Computed values

| crystal | symmetry | theory | bulk modulus [GPa] |
|---|---|---|---|
| V3Mn4Ga | Pmmm | r2SCAN | 92 |